Computed values

crystal & space group & theory & result \\
\hline
W3Ta2MoAl2 & Pm & hybrid DFT (HSE06) & conventional cell volume 126.7 Å³; number of atoms in the cell 8 \\
trigonal LaBaTlBr6 & P-31c & r2SCAN+rVV10 & unit cell volume 729.2 Å³; number of atoms in the cell 18 \\
H5As3O10 & P-1 & rev-vdW-DF2 & cell volume V (18 atoms) 184.9 Å³ \\
tetragonal FeNb2 & I4/mcm & DFT (PBEsol) & unit cell volume (Z = 4) 182.0 Å³ \\
trigonal divanadium carbide & P-3m1 & DFT (r2SCAN) & unit-cell volume 32.27 Å³; number of formula units Z 1 \\
trigonal Zn6IrCaBa & P3m1 & hybrid DFT (HSE06) & unit cell volume (9 atoms) 185.0 Å³ \\
MnHf4N5 & I4/m & DFT (r2SCAN) & unit-cell volume 229.0 Å³; number of atoms in the cell 20; volume per atom 11.45 Å³ \\
hexagonal Sn4MnTi & P6_222 & DFT (r2SCAN) & volume of the conventional unit cell 392.8 Å³; number of formula units Z 3 \\
rock-salt ZrB & Fm-3m & DFT (r2SCAN) & unit-cell volume 118.6 Å³; number of atoms in the cell 8 \\
rhombohedral Al3InO6 & R3 & MACE-MPA-0 (machine-learned potential) & cell volume (hexagonal axes) 291.0 Å³; number of formula units Z 3; volume per atom 9.701 Å³ \\
trigonal SnCdBaH2 & P3m1 & DFT (PBEsol) & unit cell volume (5 atoms) 98.85 Å³ \\
orthorhombic barium peroxide & Immm & r2SCAN+D3(BJ)+SOC & volume of the conventional unit cell (6 atoms) 108.6 Å³ \\
orthorhombic Al20NiY11O48 & F222 & DFT (r2SCAN) & volume of the conventional unit cell 3434 Å³; number of atoms in the cell 320 \\
monoclinic ThRb5O5 & C2/m & DFT (r2SCAN) & cell volume V 497.6 Å³; number of atoms in the cell 22 \\
Y4Hf3Zr3O18 & Cm & DFT (PBEsol) & cell volume 778.7 Å³; number of formula units Z 2 \\
Co3Al & Pm-3m & DFT (r2SCAN) & conventional cell volume (4 atoms) 46.12 Å³ \\
NaMgZn3P3 & R3m & DFT (PBEsol) & unit cell volume (hexagonal axes) 452.9 Å³; number of formula units Z 3; volume per atom 18.87 Å³ \\
orthorhombic hafnium(IV) nitride & Pnma & DFT (r2SCAN) & conventional cell volume 332.1 Å³; number of formula units Z 4; volume per atom 11.86 Å³ \\
orthorhombic Ir5Mo & Cmmm & PET-OMat-S (machine-learned potential) & unit cell volume 175.7 Å³; number of atoms in the cell 12 \\
tetragonal Bi2Sr5O2 & P4/mmm & r2SCAN+rVV10 & cell volume V (9 atoms) 256.7 Å³ \\
tetragonal ZrHfBa2O6 & P4/mmm & DFT (PBE) & conventional cell volume 149.6 Å³; number of formula units Z 1; volume per atom 14.96 Å³ \\
orthorhombic AlGa3As2Sb2 & Cmm2 & DFT (PBEsol) & unit-cell volume 410.1 Å³; number of formula units Z 2 \\
cubic ordered Nb3Ga0.5Al0.5 & Pm-3 & DFT (r2SCAN) & unit cell volume 138.3 Å³; number of atoms in the cell 8 \\
monoclinic Ta3Ge5As & C2 & optPBE-vdW & conventional cell volume 301.3 Å³; number of atoms in the cell 18 \\
monoclinic Ir3Te5Se & Cm & DFT (r2SCAN) & unit cell volume 422.0 Å³; number of atoms in the cell 18; volume per atom 23.45 Å³ \\
PrCd3P3 & P63/mmc & DFT (r2SCAN) & unit-cell volume 337.3 Å³; number of formula units Z 2 \\
rhombohedral ZnCuNiSr & R3m & MACE-MPA-0 (machine-learned potential) & conventional cell volume (hexagonal axes) 250.1 Å³; number of formula units Z 3; volume per atom 20.84 Å³ \\
tetragonal CuNaC2 & P4/mmm & hybrid DFT (HSE06) & unit cell volume (4 atoms) 70.86 Å³ \\
tetragonal AuCd2 & I4/mcm & AM05 & volume of the conventional unit cell (Z = 4) 243.8 Å³; volume per atom 20.32 Å³ \\
NbPt2 & I4/mmm & r2SCAN-L & unit cell volume (6 atoms) 98.98 Å³ \\
ThTcAl & Imm2 & r2SCAN+rVV10 & unit-cell volume (Z = 4) 237.4 Å³ \\
orthorhombic Zn4Pd4Ti3 & Immm & DFT (r2SCAN) & conventional cell volume (Z = 2) 325.2 Å³ \\